Calculated properties

spin-polarised G0W0 from HSE06 (with r2SCAN+U's spin-orbit coupling added) run on monoclinic CuMgNiO3 (#8), start: HSE06 finished: onset of unoccupied d states measured from EC (G0W0+SOC, HSE06 starting point) = 0.00 eV